Computed values

Q: What does r²SCAN+U give for Mn2 O6 Rh1 (space group C2/m) (element: H)?
A: The average binding energy of interstitial H is 1.20 eV per atom, the volume increase of the H-filled structure relative to the unfilled host is 3.1 %, the number of H atoms inserted per formula unit is 1, the ΔE vs. competing phases (H-filled host) is 36 meV/atom and the mean hydrogen binding energy in the H-filled host is 1.20 eV.